Calculated properties

DFT (PBEsol) predicts that Pt2CuZn (I4/mmm) has a volume of the conventional unit cell (Z = 2) of 108.7 Å³ and a volume per atom of 13.59 Å³.
r2SCAN meta-GGA gives Fr2CuAgO4 (Amm2) a volume of the conventional unit cell (Z = 2) of 389.2 Å³.
MACE-MPA-0 (machine-learned potential) predicts that GaBPSb (I2_12_12_1) has a volume of the conventional unit cell (16 atoms) of 307.3 Å³.
DFT (PBEsol) predicts that Al7As5Sb2 (I-4m2) has a volume of the conventional unit cell (28 atoms) of 687.3 Å³.
r2SCAN meta-GGA gives Pb3S2I2 (C2/m) a volume of the conventional unit cell of 500.4 Å³ and a number of formula units Z of 2.
r2SCAN meta-GGA gives BaNiSn (C2/m) a volume of the conventional unit cell of 335.0 Å³ and a number of formula units Z of 4.
optB86b-vdW predicts that gallium antimonate (Cmmm) has a volume of the conventional unit cell of 132.7 Å³ and a number of formula units Z of 2.
DFT-LDA gives Li8TiO6 (P6_3cm) a volume of the conventional unit cell of 268.8 Å³, a number of formula units Z of 2 and a volume per atom of 8.959 Å³.
r2SCAN meta-GGA gives tricobalt tetrasulfide (P-3m1) a volume of the conventional unit cell (14 atoms) of 210.7 Å³.
HSE12 predicts that V5Ni (P-1) has a volume of the conventional unit cell of 74.91 Å³ and a number of formula units Z of 1.
r²SCAN+rVV10 gives CaMgRb2I6 (Pm) a volume of the conventional unit cell of 410.2 Å³ and a number of formula units Z of 1.
DFT (PBEsol) gives Na5LiO6 (Cm) a volume of the conventional unit cell (24 atoms) of 304.8 Å³.
r2SCAN meta-GGA gives CaAlO(BO3) (Ccc2) a volume of the conventional unit cell of 723.5 Å³ and a number of atoms in the cell of 56.
MACE-MPA-0 (machine-learned potential) predicts that NiTi (R-3m) has a volume of the conventional unit cell (hexagonal axes, Z = 3) of 82.09 Å³.
r²SCAN+rVV10 gives La3MgBi5 (P6_3/mcm) a volume of the conventional unit cell of 544.5 Å³, a number of formula units Z of 2 and a volume per atom of 30.25 Å³.
MACE-MPA-0+D3(BJ) (machine-learned potential) predicts that ZnAl2SiP4 (I-42m) has a volume of the conventional unit cell (16 atoms) of 315.1 Å³ and a volume per atom of 19.69 Å³.